DFT results

hexagonal AlBiO₃ [P6₃/mmc, no. 194]
functional: PBE
volume of the unit cell (10 atoms): 131.7 Å³

Cr2Nb3WO12 [I41md]
functional: r²SCAN+U
volume of the unit cell (72 atoms): 802.8 Å³

tetragonal Sc₂SnSe₄ [I4̄m2, no. 119]
functional: PBEsol
volume of the unit cell (Z = 2): 343.5 Å³

LaAg3In2 [C2/m]
functional: r2SCAN
volume of the unit cell (Z = 4): 542.4 Å³
volume per atom: 22.60 Å³

hexagonal IrOs₃Y₂ [P6₃/mmc, no. 194]
functional: PBE
volume of the unit cell: 217.4 Å³
number of atoms in the cell: 12

rhombohedral Ge₃Pb₃C₂ [R3m, no. 160]
functional: MACE-MPA-0 (machine-learned potential)
volume of the unit cell (hexagonal axes, Z = 3): 527.3 Å³
volume per atom: 21.97 Å³

La4As2S9 [Pbcn]
functional: r²SCAN+rVV10
volume of the unit cell: 1505 Å³
number of formula units Z: 4

Co3PdMn3 [R3]
functional: PBEsol
volume of the unit cell (hexagonal axes, Z = 3): 226.9 Å³

hexagonal close-packed palladium
functional: TPSS
volume of the unit cell: 29.89 Å³
number of atoms in the cell: 2

tetragonal Hg₂GeSiAs₄ [I4̄, no. 82]
functional: rev-vdW-DF2
volume of the unit cell (16 atoms): 414.7 Å³

orthorhombic Ge₂Sn₂S₃Te [Amm2, no. 38]
functional: rVV10
volume of the unit cell: 410.9 Å³
number of atoms in the cell: 16

orthorhombic sodium disilicate [Aem2, no. 39]
functional: r2SCAN
volume of the unit cell (36 atoms): 508.0 Å³
volume per atom: 14.11 Å³

orthorhombic Ta₂LiRbO₆ [Pmm2, no. 25]
functional: PBEsol
volume of the unit cell: 127.6 Å³
number of formula units Z: 1

tetragonal barium pernitride [I4/mmm, no. 139]
functional: MS-B86bl
volume of the unit cell (6 atoms): 113.4 Å³

pyrite-type gold diantimonide
functional: PBEsol
volume of the unit cell: 296.8 Å³
number of formula units Z: 4
volume per atom: 24.73 Å³

orthorhombic SnSCNF [Pnma, no. 62]
functional: r²SCAN+rVV10
volume of the unit cell: 388.4 Å³
number of formula units Z: 4

TaNbC2 [P-6]
functional: CHGNet 0.3.0 (machine-learned potential)
volume of the unit cell: 148.2 Å³
number of formula units Z: 3

tetragonal Tl₂Pd₂Sr [I4/mmm, no. 139]
functional: r2SCAN
volume of the unit cell (10 atoms): 252.2 Å³

cubic CuV₄Te₈ [F4̄3m, no. 216]
functional: PET-OMat-S (machine-learned potential)
volume of the unit cell (Z = 4): 1315 Å³

cubic lithium tetracyanoborate [P4̄3m, no. 215]
functional: PBEsol
volume of the unit cell (Z = 1): 166.2 Å³

monoclinic InNa₅S₄ [P2₁/m, no. 11]
functional: r2SCAN
volume of the unit cell (20 atoms): 464.2 Å³

rhombohedral CrAuSe₂ [R3m, no. 160]
functional: r²SCAN+rVV10
volume of the unit cell (hexagonal axes): 247.3 Å³
number of atoms in the cell: 12
volume per atom: 20.61 Å³

YScInN3 [P3m1]
functional: PET-OMAD-S (machine-learned potential)
volume of the unit cell: 75.80 Å³
number of formula units Z: 1

SnWS3Se [C2/m]
functional: r²SCAN+D3(BJ)
volume of the unit cell (Z = 4): 518.7 Å³
volume per atom: 21.61 Å³